DFT results

Q: What does the RPA on the bulk modulus (on r2SCAN's orbitals) give for Sc2NF [R-3m]?
A: The RPA bulk modulus is 109.9 GPa.

Q: What does the RPA on the bulk modulus (on r2SCAN's orbitals) give for Hf2PbC MAX phase?
A: The RPA bulk modulus is 140 GPa.